Simulation summary

## LaPd6Bi in P4/mmm, (112) surface, ending in LaPd6Bi over LaPd6Bi
r2SCAN meta-GGA results
WF: 3.84 eV

## V₄WFe₅ in No. 123
r2SCAN meta-GGA results
main component Vzz of the EFG tensor at W: 4.83 ×10²¹ V/m²
ηQ(W): 0.00

## Ca₂ScNpN₄ in No. 10
r2SCAN meta-GGA results
N 2p electron count per atom (filled states): 4.2
mean energy of the filled nitrogen 2p states measured from the valence band edge: -3.02 eV

## MgZn₅Se₂Te₄ in No. 156
DD-RSH-CAM results
calculated minimum direct energy gap: 1.914 eV

## Zr₂CO in No. 166, +1% uniaxial strain along [0001]
OFR2 results
cell volume per atom: 12.6 A^3/atom

## ordered Ba₀.₇₅Sr₀.₂₅Pt₂ in No. 160
r2SCAN meta-GGA results
volume-normalized absorption cross section of a small nanosphere in water (400–700 nm): 19 μm²/μm³
volume-normalized absorption cross section of a small nanosphere in water (700–1350 nm): 4.8 μm²/μm³

## K2PdAs2 in Cmcm
r2SCAN+rVV10 and r2SCAN results
Frohlich coupling strength for holes: 1.92
binding energy E_pol of a hole polaron: 34 meV
polaron mass for holes: 1.6 m_0
mean energy of the longitudinal polar phonons: 17 meV

## Si₀.₅₅Mg₀.₄Y₀.₀₅Ox glass
r2SCAN meta-GGA results
remark: a learned potential made the glass
static dielectric constant: 6.912

## W₂IrNi in No. 25, -3% uniaxial strain along [100]
DFT (PBEsol) results
cell volume per atom: 13.7 A^3/atom

## Y4FeRuNi2 in I4/mmm
r2SCAN meta-GGA results
average DOS within approximately ±0.2 eV of the Fermi level: 0.396 states/eV per atom

## Y4Se3O2 in C2/m, S substituting for Se (6-fold site), 1 in 9
DFT (PBEsol) results
average DOS within approximately ±0.4 eV of the Fermi level: 0.313 states/eV per atom

## Tl2HCl3 in P-1
HSE06 hybrid DFT results
calculated band gap Eg: 4.26 eV

## Ba₃AuAg₃, slab cut parallel to the (100) plane, about 11 Å thick (on the ordered crystal's own axes)
DFT (PBEsol) results
average DOS within approximately ±0.2 eV of the Fermi level: 0.619 states/eV per atom

## NbCoRu in No. 194
r2SCAN meta-GGA results
density of states at the Fermi level: 0.58 per eV per atom

## BaPdZnGa in No. 160
r2SCAN meta-GGA results
bulk modulus B0: 54 GPa

## Rb₂ZnSi₂O₆ in No. 20
HSE06 hybrid DFT results
calculated band gap Eg: 5.89 eV

## Mn₂InGa₂ in No. 65
PBEsol+DMFT results
remark: not the ground state
largest screened d-shell local moment in the paramagnetic phase: 2.940 μB
largest instantaneous d-shell magnetic moment: 3.228 μB

## Sr₂FeMoO₆ in No. 87, vanadium-on-Mo substitution, 1 in 4
r2SCAN+rVV10 results
remark: doubtful: it includes the strain energy of another functional's geometry
substitutional energy: -1.51 eV

## KRbLaYTeS₃ in No. 6
HSE06 hybrid DFT results
remark: doubtful
me*: 0.67 m_0

## Rb₃Y₃NbS₈ in No. 166
r2SCAN+rVV10 results
valence-band hole effective mass within the ab plane: 4.1 m_0
hole effective mass along c: 21 m_0

## LaCuZn₂ in No. 216
r2SCAN meta-GGA results
unscreened free-carrier plasma energy ħω_p: 3.77 eV
energy of the lowest-lying plasmon: 12.73 eV
localised surface plasmon Q factor (−ε1/ε2) for 633 nm light: 0.65
solar absorptivity of the opaque material: 38 %
visible transmittance T_vis at a film thickness of 10 nm: 26 %
average interband ε₂ between 800 and 2500 nm: 36

## LiTlZrF₆ in No. 163
r2SCAN meta-GGA results
ΔEf: -3.38 eV atom⁻¹

## Pd (111) in contact with Hf-terminated SrHfO₃ (101)
r2SCAN+rVV10 results
interlayer distance at the interface: 2.16 Å

## CsLiPtCl6 in P312
r2SCAN+rVV10 results
m*_DOS (electrons): 12 m_0
300 K effective density of conduction-band states NC: 1e+21 cm^-3
gap to the next-higher conduction band: 0.03 eV
hole effective mass: 11 m_0
effective hole mass for density of states calculations: 14 m_0
valence band effective density of states Nv at 300 K: 1.4e+21 cm^-3

## IrPdSi2 in Pmc21
r2SCAN meta-GGA results
shear modulus: 91.6 GPa
modulus of elasticity: 237 GPa
lateral contraction ratio ν: 0.30
volumetric mass density: 10.2 g/cm^3
inverse volume compressibility: 192 GPa
A^U: 0.68

## AuGe₂S₂ in No. 12, n-type carriers
r2SCAN with spin–orbit coupling results
remark: The undoped crystal's own electrons and holes change the coefficient by 10 μV/K or more up to 10²¹ per cm³ at 300 K, up to 10²¹ at 600 K and up to 10²¹ at 900 K, and the second set's often at heavier doping and lower temperature too. Those values, of which some even have their sign reversed, hang on the overlap, and on giving electrons and holes the same relaxation time. r2SCAN can close a real gap. HSE06 gives these bands no gap
Seebeck coefficient at 300 K and a carrier concentration of 1e+18 cm⁻³: 20 uV/K
Seebeck coefficient at 300 K and a carrier concentration of 1e+19 cm⁻³: 20 uV/K
Seebeck coefficient at 300 K and a carrier concentration of 1e+20 cm⁻³: 21 uV/K
Seebeck coefficient at 300 K and a carrier concentration of 1e+21 cm⁻³: 11 uV/K

## ZrTeHI in No. 160, 2D slab, 2 layers
HSE06+D3(BJ) results
remark: doubtful
surface IP: 3.61 eV

## PbFCl-type BaHCl, p-type carriers
r2SCAN with spin–orbit coupling results
peak thermoelectric power factor per relaxation time at 300 K: 15 ×10¹⁰ W/(m K² s)
peak thermoelectric power factor per relaxation time at 600 K: 27 ×10¹⁰ W/(m K² s)
peak thermoelectric power factor per relaxation time at 900 K: 30 ×10¹⁰ W/(m K² s)

## SrZn₂Sn₂ in No. 11
r2SCAN meta-GGA results
cell volume per atom: 24.3 A^3/atom

## PrAgSn in P63mc
r2SCAN with spin–orbit coupling results
remark: The undoped crystal's own electrons and holes change the coefficient by 10 μV/K or more up to 10²⁰ per cm³ at 300 K, up to 10²⁰ at 600 K and up to 10²⁰ at 900 K, and the second set's often at heavier doping and lower temperature too. Those values, of which some even have their sign reversed, hang on the overlap, and on giving electrons and holes the same relaxation time. r2SCAN can close a real gap. In the DFT code and without spin-orbit coupling, HSE06 gives these bands no gap
σ/τ at zero doping and T = 300 K: 48 ×10¹⁸ per Ω m s
σ/τ at zero doping and T = 600 K: 49 ×10¹⁸ per Ω m s
σ/τ at zero doping and T = 900 K: 51 ×10¹⁸ per Ω m s

## SrMoSbO₆ in No. 163
r2SCAN+U results
main component Vzz of the EFG tensor at Sr: -0.58 ×10²¹ V/m²
ηQ(Sr): 0.03
absolute value of the nuclear quadrupole coupling constant of strontium: 4.24 MHz
highest nuclear quadrupole resonance frequency of strontium: 0.707 MHz
main component Vzz of the EFG tensor at Mo: -15.5 ×10²¹ V/m²
ηQ(Mo): 0.06

## K₂ReF₇ in No. 15
r2SCAN shifted to the HSE06 gap results
energy at which direct absorption first reaches 1 per micrometre: 3.64 eV
calculated blueshift of the absorption onset from the bandgap: 0.01 eV
energy at which direct absorption first reaches 10 per micrometre: 7.34 eV
direct optical absorption coefficient α at λ = 589 nm: 0.00 per μm
photovoltaic efficiency limit of a 0.5 μm film from direct optical transitions: 0.3 %